1. 4H-SiC (space group P63mc), Ga on Si's site next to Si on C's site: HSE06 (remark: Ga_Si–Si_C(+5) can rearrange into a lower defect; Ga_Si–Si_C(+5) may not be converged; Ga_Si–Si_C can rearrange into a lower defect; shallow levels aren't counted) highest stable charge 5 e